r2SCAN+U predicts that Sr2MnSbO6 [I4/m] has an energy above hull of 0.0 meV/atom, a density of 5.95 g/cm³ and a formation energy with spin-orbit coupling of -2.530 eV/atom.
r2SCAN+rVV10 predicts that orthorhombic Cs<sub>2</sub>KTlBi<sub>2</sub> [Ibam] has an energy above hull of 3 meV/atom, a cohesive energy of 2.12 eV/atom, a density of 5.72 g/cm³ and a formation energy with spin-orbit coupling of -0.487 eV/atom.
r2SCAN+U+rVV10 predicts that orthorhombic CoWTeO<sub>6</sub> [P2<sub>1</sub>2<sub>1</sub>2] has an energy above hull of 57 meV/atom and a density of 6.72 g/cm³.
r2SCAN+rVV10 gives triclinic C<sub>28</sub>H<sub>24</sub>N<sub>2</sub>O<sub>4</sub>S<sub>4</sub> [P-1] an energy above hull of 189 meV/atom, a cohesive energy of 5.05 eV/atom and a density of 1.56 g/cm³.
r2SCAN+rVV10 predicts that monoclinic CdC<sub>5</sub>ONH<sub>5</sub>Cl<sub>2</sub> [C2/c] has an energy above hull of 171 meV/atom, a cohesive energy of 4.59 eV/atom and a density of 2.47 g/cm³.
r²SCAN predicts that NaMgAlH6 [P42nm] has an energy above hull of 39 meV/atom, a cohesive energy of 2.45 eV/atom and a density of 1.47 g/cm³.
r2SCAN+rVV10 gives RbKBeBr4 [P21/m] an energy above hull of 0.0 meV/atom, a cohesive energy of 3.34 eV/atom and a density of 3.52 g/cm³.
r2SCAN+rVV10 predicts that monoclinic Cs<sub>2</sub>La<sub>2</sub>CeS<sub>6</sub> [C2/m] has an energy above hull of 42 meV/atom, a cohesive energy of 5.12 eV/atom and a density of 3.88 g/cm³.
r2SCAN+rVV10 predicts that BaMoO4Cl [C2/m] has an energy above hull of 128 meV/atom, a cohesive energy of 5.31 eV/atom and a density of 4.18 g/cm³.
r2SCAN+U gives NpSnBr6 [P-31c] an energy above hull of 76 meV/atom and a density of 4.93 g/cm³.
r²SCAN predicts that monoclinic RaV<sub>12</sub>S<sub>16</sub> [Cm] has an energy above hull of 0.0 meV/atom, a cohesive energy of 4.99 eV/atom, a density of 4.25 g/cm³ and a formation energy with spin-orbit coupling of -1.374 eV/atom.
r2SCAN+rVV10 predicts that monoclinic C<sub>4</sub>H<sub>8</sub>N<sub>2</sub>O<sub>5</sub> [P2<sub>1</sub>/c] has an energy above hull of 88 meV/atom, a cohesive energy of 4.61 eV/atom and a density of 1.70 g/cm³.
In the lab, CsMoO2F3 (phase not stated) shows a density of 4.19 g/cm³ (powder, direct density measurement). r²SCAN predicts that orthorhombic CsMoO<sub>2</sub>F<sub>3</sub> [Imma] has an energy above hull of 0.0 meV/atom, a cohesive energy of 4.80 eV/atom and a density of 4.11 g/cm³.
r2SCAN+rVV10 predicts that orthorhombic CuInNpSe<sub>3</sub> [Cmcm] has an energy above hull of 84 meV/atom, a cohesive energy of 4.28 eV/atom, a density of 7.16 g/cm³ and a formation energy with spin-orbit coupling of -0.969 eV/atom.
r²SCAN gives monoclinic Sr<sub>2</sub>Cu<sub>2</sub>TeO<sub>6</sub>Br<sub>2</sub> [P2<sub>1</sub>/c] an energy above hull of 0.0 meV/atom, a cohesive energy of 4.27 eV/atom, a density of 4.93 g/cm³ and a formation energy with spin-orbit coupling of -1.702 eV/atom.
r2SCAN+rVV10 predicts that monoclinic AgP<sub>3</sub>Se<sub>6</sub> [C2] has an energy above hull of 13 meV/atom, a cohesive energy of 3.08 eV/atom and a density of 4.69 g/cm³.